crystal & functional & remark & result \\
\hline
bilayer La2I5 & r2SCAN+rVV10 & this method failed a lab check: normal stiffness & normal stiffness K$_n$ 36.1 GPa/nm \\
BL HfNBr (SG #59) & r2SCAN+rVV10 & this method failed a lab check: normal stiffness & normal stiffness K$_n$ 37.3 GPa/nm \\
stack of two PdSe$_2$ monolayers & r2SCAN+rVV10 & - & normal stiffness K$_n$ 76.1 GPa/nm; shear stiffness 26.6 GPa/nm; spacing between the closest atomic planes of the two layers 2.421 angstrom \\
stack of two AgGaP$_2$Se$_6$ monolayers & r2SCAN+rVV10 & - & normal stiffness K$_n$ 45.3 GPa/nm; shear stiffness 13.4 GPa/nm; spacing between the closest atomic planes of the two layers 3.29 angstrom \\
stack of two NiS$_2$ monolayers & r2SCAN+rVV10 & - & normal stiffness K$_n$ 62.2 GPa/nm; shear stiffness 73.4 GPa/nm; spacing between the closest atomic planes of the two layers 2.311 angstrom \\